NiOF3 (C2/m) was studied in r²SCAN+rVV10 (remark: doubtful; another spin order may be lower), where its total magnetic moment equals 2.0 μB per formula unit.
Within DFT-LDA, NaMo2O4 (Fd-3m) (remark: not the ground state) is found to have a total spin moment of 2.54 μB/formula unit.
calcium hexafluorosilicate (CaSiF₆) (Fm-3m, cubic) was studied in r2SCAN meta-GGA, where its magnetic moment per formula unit equals 0.00 μB.
CoPdPt₂ (R-3m, rhombohedral) was studied in HSE12, where its net moment per formula unit equals 3.14 μB.
Within HSE06 hybrid DFT, Co₃Pt₂ (R-3m, rhombohedral) (remark: another spin order may be lower) is found to have a total magnetic moment per formula unit of 6.87 μB.
Within r²SCAN+U, CoPtO3 (R-3) is found to have a magnetic moment of 0.00 μB per formula unit.
BaPo₅Sb₂ (P4/mmm, tetragonal) was studied in r2SCAN meta-GGA, where its net magnetic moment per formula unit equals 0.00 μB.
CsF₃Y (Pm-3m, cubic) was studied in r2SCAN meta-GGA, where its magnetic moment equals 0.86 μB/formula unit.
Within r2SCAN meta-GGA, Na2Ti2O5 (C2/m) is found to have a total spin moment per formula unit of 0.00 μB.
Within HSE06 hybrid DFT, IrMoO₆Ru (P3m1, trigonal) (remark: another spin order may be lower) is found to have a net moment of 1.84 μB per formula unit.
Ge₃Mg₂O₈ (R-3m, rhombohedral) was studied in HSE06 hybrid DFT, where its total magnetic moment equals 0.00 μB per formula unit.
Ba₂FInO₃ (P4/nmm, tetragonal) was studied in r²SCAN+rVV10, where its total spin moment equals 0.00 μB/formula unit.
Al3CoN (R3m) was studied in DFT (PBE) (remark: another spin order may be lower), where its magnetic moment equals 0.71 μB per formula unit.
CdMg₃S₄ (I-42m, tetragonal) was studied in r²SCAN+rVV10, where its total spin moment equals 0.00 μB per formula unit.
Within r2SCAN meta-GGA, MnFe4Pt2Ni (Pm) (remark: another spin order may be lower) is found to have a net moment of 17.27 μB per formula unit.
gadolinium vanadate (GdVO₄) (I4₁/amd, tetragonal) was studied in r²SCAN+U, where its net moment per formula unit equals 0.00 μB.
Within HSE12s, AlCo₆Cu₃W₂ (I4mm, tetragonal) (remark: doubtful: the cell isn't fully relaxed; another spin order may be lower) is found to have a magnetic moment of 11.64 μB/formula unit.
As₂Ni₄Pr (P4₂/mnm, tetragonal) was studied in r2SCAN meta-GGA (remark: 4f moments left out; the magnetic order is undecided), where its net moment equals 0.33 μB/formula unit.
CoPt (R-3m, rhombohedral) was studied in DFT-LDA, where its total spin moment equals 2.01 μB per formula unit.
Within r2SCAN meta-GGA, NNiSr (Cmcm, orthorhombic) is found to have a total magnetic moment of 0.00 μB/formula unit.
Within r2SCAN meta-GGA, BaO₂₄Si₇Yb₆ (P2₁/m, monoclinic) is found to have a net moment of 2.00 μB per formula unit.
pyrochlore neodymium zirconate was studied in r2SCAN meta-GGA (remark: 4f moments left out), where its net moment per formula unit equals 0.00 μB.
Within r²SCAN+U, BiCoO₅Rh₂ (Cmcm, orthorhombic) is found to have a net magnetic moment per formula unit of 2.02 μB.
Within r2SCAN meta-GGA, PSr₂ (R-3m, rhombohedral) (remark: the magnetic order is undecided) is found to have a magnetic moment per formula unit of 0.8 μB.